Within PBEsol+D3(BJ), K2AuCuTe2 [C2/m] is found to have a unit cell volume (12 atoms) of 376.5 Å³.
Within HSE06, tetragonal Li5PS [P4/mmm] is found to have a unit cell volume (Z = 1) of 97.56 Å³ and a volume per atom of 13.94 Å³.
kesterite CZTSe [I-4] was studied in r²SCAN+D3(BJ)-ATM, where its cell volume V (16 atoms) equals 364.9 Å³.
Within PET-OMat-S (machine-learned potential), PtCo2GaAl2 [Cmmm] is found to have a unit cell volume (Z = 2) of 154.7 Å³.
Within r²SCAN+D3(BJ)-ATM, tetragonal ordered Al0.125In0.25Ga0.625As [I-4m2] is found to have a conventional cell volume (32 atoms) of 763.4 Å³.
tetragonal Y2MnRh5B2 [P4/mbm] was studied in r2SCAN, where its conventional cell volume (20 atoms) equals 286.4 Å³.
KCa2TcN4 [Pmn21] was studied in r2SCAN, where its unit cell volume equals 276.2 Å³ and its number of formula units Z equals 2.
Within rev-vdW-DF2, COS [R3m] is found to have a unit cell volume (hexagonal axes) of 185.4 Å³, a number of formula units Z of 3 and a volume per atom of 20.60 Å³.
Nb6RuAu [Pm-3] was studied in BLYP, where its unit cell volume (Z = 1) equals 146.1 Å³.
orthorhombic KMnPu2Se4 [Cmcm] was studied in r²SCAN+rVV10, where its unit cell volume (32 atoms) equals 882.2 Å³.
Within HSE06, Co4PtCu [Pmm2] (remark: doubtful) is found to have a unit cell volume of 76.13 Å³ and a number of atoms in the cell of 6.
trigonal ordered MoTe0.5Se0.5S [P3m1] was studied in r²SCAN+rVV10, where its unit cell volume (12 atoms) equals 244.9 Å³.
Within PBEsol, tetragonal ZrNi2Si2 [I4/mmm] is found to have a volume of the conventional unit cell of 134.2 Å³ and a number of formula units Z of 2.
Within HSE06, rhombohedral TlScO2 [R-3m] is found to have a volume of the unit cell (hexagonal axes) of 175.1 Å³ and a number of atoms in the cell of 12.
trigonal germanium telluride [P3m1] was studied in r²SCAN+rVV10, where its unit cell volume (Z = 1) equals 61.77 Å³.
Within WC, anatase-type zirconia is found to have a conventional cell volume of 171.6 Å³ and a number of atoms in the cell of 12.